Calculated properties

Compound & System & Method & Charge-state transition level (+/-) referenced to the VBM [eV] & Charge-state transition level (+/-) under the CBM [eV] \\
\hline
KTP-type KSnO5P & H interstitial & DD-RSH-CAM & 6.16 & 1.63 \\